Calculated properties

Formula & Symmetry & Method & Result \\
\hline
spinel Mn$_2$FeO$_4$ & I4$_1$/amd, tetragonal & r2SCAN+U & volume of the unit cell 307.4 Å³; number of formula units Z 4 \\
rhombohedral ZrMoCSi & R3m, rhombohedral & r²SCAN & cell volume (hexagonal axes, Z = 3) 174.3 Å³ \\
orthorhombic LiTi$_2$Cl$_6$ & Fdd2, orthorhombic & PBE & unit cell volume 1638 Å³; number of atoms in the cell 72 \\
Sc3Pt2 & P-3m1 & HSE06 & cell volume V (5 atoms) 101.6 Å³; volume per atom 20.33 Å³ \\
tetragonal KCdSb & P4/nmm, tetragonal & PBEsol & unit cell volume 186.8 Å³; number of atoms in the cell 6 \\
GaAlP2 & P-4m2 & r²SCAN & unit cell volume 81.56 Å³; number of formula units Z 1 \\
tetragonal SiSn & I$\bar{4}$m2, tetragonal & PBEsol & cell volume 84.05 Å³; number of formula units Z 2 \\
wurtzite cadmium(II) selenide & P6$_3$mc, hexagonal & PBEsol & unit-cell volume 112.9 Å³; number of atoms in the cell 4 \\
orthorhombic Cu$_2$GeTe$_3$ (copper germanium telluride) & Imm2, orthorhombic & r2SCAN+D4 & cell volume V 317.4 Å³; number of formula units Z 2 \\
orthorhombic ordered Sr$_{0.5}$Ca$_{0.5}$SnO$_3$ & Imm2, orthorhombic & r²SCAN & volume of the conventional unit cell (20 atoms) 259.5 Å³ \\
TiCl4 & I-42m & HSE06+D3 & volume of the unit cell 324.5 Å³; number of formula units Z 2 \\
cubic ordered Mg$_{0.75}$Cd$_{0.25}$S & P$\bar{4}$3m, cubic & r²SCAN & unit-cell volume (8 atoms) 186.6 Å³; volume per atom 23.32 Å³ \\